Computed values

DFT-r2SCAN predicts that Ga9ZrSc2 (P4/mmm, no. 123) has a lightness in the CIE L*a*b* color space of 84, an a* value of -1, a CIELAB b* (+ yellow, − blue) of -2 and a C*ab of 2.
PBEsol+D3 gives CuAlTe2 (I-42d) (-1.6% biaxial strain in the (001) plane) a strain energy of 2.081 meV atom⁻¹ and a mean in-plane stress (negative in compression) of -1.146 GPa.
DFT-r2SCAN predicts that YNaP4O12 (P2_1/c, no. 14) has a me* (DOS) of 0.57 m_0, a conduction-band effective DOS at 300 K of 1.1e+19 cm⁻³, an E_CB2 − E_CB1 of 0.39 eV, a hole effective mass of 8.0 m_0, a hole density-of-states effective mass of 9.7 m_0 and an effective density of states at the valence band edge at 300 K of 7.6e+20 cm⁻³.
optB88-vdW gives IrCuGeS4 (Imma, no. 74) a harmonic average of the effective mass of holes over crystal directions of 0.563 m_0.
DFT-r2SCAN gives PdNi6Ti (P4/mmm, no. 123) an orbital-resolved DOS at EF for Ti 3d (eV⁻¹ per Ti atom) of 0.36, an orbital-resolved DOS at EF for Ni 3d (eV⁻¹ per Ni atom) of 1.15 and an orbital-resolved DOS at EF for Pd 4d (eV⁻¹ per Pd atom) of 0.72.
r²SCAN+rVV10 gives amorphous titanium hafnium oxide (Ti0.78Hf0.22O2) (remark: a learned potential made the glass) a cv (harmonic, 500 K) of 0.606 kJ/(kg K) and a cv (harmonic, 600 K) of 0.629 kJ/(kg K).
r²SCAN+rVV10 predicts that AuFr5PoO2 (P4/mmm, no. 123) has an E_above_hull of 0.0 meV atom⁻¹, a mass per unit volume of 7.05 g/cc and a spin-orbit-corrected formation energy per atom of -1.085 eV atom⁻¹.
DFT-r2SCAN predicts that Ti2Rh3Sn (P-3m1) has an interband ε2 averaged over 800–2500 nm of 32.
r²SCAN+U+rVV10 gives CrHg3Se2F6 (P-3m1, no. 164) a local magnetic moment on Cr of 1.63 μ_B.
DFT-r2SCAN gives IrMgNd4 (F-43m, no. 216) a density of states at the Fermi level with spin-orbit coupling of 0.73 per eV per atom.
r²SCAN+U predicts that Ti2Fe2O7 (C2/m, no. 12) has a ratio of bulk modulus to shear modulus of 3.02, a vl of 7.54 km s⁻¹, a transverse speed of sound of 3.61 km s⁻¹, an average acoustic velocity of 4.06 km s⁻¹, a θD of 524 K and a glass limit of κ_lat of 1.5 W/mK.
r²SCAN+U gives CoMnO3 (R-3) (at 300 K) a lattice thermal conductivity along the a axis of 20 W/mK, a lattice contribution to the b-axis thermal conductivity of 20 W/mK and a c-axis lattice thermal conductivity of 15 W/mK.
DFT-r2SCAN predicts that HfO2 (Pbca, no. 61) has a root-mean-square displacement of hafnium atoms along a at 298 K of 0.051 angstrom, a Hf rms displacement from equilibrium along b, ⟨u_b²⟩^(1/2), at 298 K of 0.052 angstrom, a u_rms of Hf along c at 298 K of 0.052 angstrom, a root-mean-square displacement of oxygen atoms along a at 298 K of 0.072 angstrom, an O rms displacement from equilibrium along b, ⟨u_b²⟩^(1/2), at 298 K of 0.071 angstrom and a u_rms of O along c at 298 K of 0.066 angstrom.
DFT-r2SCAN predicts that RuTa3 (P4/mmm, no. 123) has a B0 of 241 GPa.
DFT-r2SCAN gives Sn2InMg2 (P4/mbm, no. 127) a bandwidth of hyperbolic dispersion of 0.00 eV and an interband ε2 averaged over 800–2500 nm of 51.
r²SCAN and r²SCAN+rVV10 gives SrCl2·6H2O (P321, no. 150) a largest component of the Pockels tensor of 1.18 pm/V, a maximum n³r of 4.37 pm/V and a maximum n³r/ε with ε along the applied field of 0.84 pm/V.